Calculated properties

MgIr3 (I4/mmm), neutral point defect V_Mg, 32-atom cell, Ir-rich growth conditions by r2SCAN → formation energy E_f 1.9 eV
Ba3ZnO4 (R-3c), neutral point defect Zn_i, supercell size: 32 atoms, reference: pure elements by WC (remark: doubtful: it includes the strain energy of another functional's geometry) → formation energy E_f 2.5 eV
Ca2BiScO6 (P21/c), neutral Bi vacancy, Bi-rich by r2SCAN → formation energy E_f 8.9 eV
ZrTi4NbN6 (P2/m), neutral point defect V_Ti (site 1 of 2), supercell size: 24 atoms, reference: pure elements by PET-OMat-S (machine-learned potential) → formation energy E_f 2.7 eV
RbZn4P3 (R-3m), neutral Zn vacancy (4-fold site), 32-atom cell, from the pure elements by r2SCAN (remark: doubtful) → formation energy E_f 1.2 eV
Ta4Ni2N (Fd-3m), neutral point defect V_N, N-rich conditions by r2SCAN → formation energy E_f 4.4 eV
GaAl5As6 (P2), neutral point defect As_i, supercell size: 24 atoms, reference: pure elements by PET-MAD-S 1.6+D3(BJ) (machine-learned potential) → formation energy E_f 3.5 eV
Hf5Ga3 (P63/mcm), neutral point defect V_Hf (8-fold site), 32-atom cell, Ga-rich growth conditions by PBEsol → formation energy E_f 2.0 eV
IrPd3Ni4Si8 (Cm), neutral Pd vacancy (next to 2 Ni, 2 Pd and 6 Si), 32-atom cell, from the pure elements by PBEsol → formation energy E_f 2.2 eV
NaCl-type InTe, neutral point defect V_Te, Te-rich conditions by r2SCAN+rVV10 → formation energy E_f 1.4 eV
ZrNbTi6Si8 (P2/m), neutral point defect V_Ti (site 4 of 4), supercell size: 32 atoms, reference: pure elements by r2SCAN → formation energy E_f 1.9 eV
In5Ga3Te4Se4 (Cm), neutral point defect Ga_In (site 1 of 5), supercell size: 48 atoms, reference: pure elements by rVV10 → formation energy E_f 0.1 eV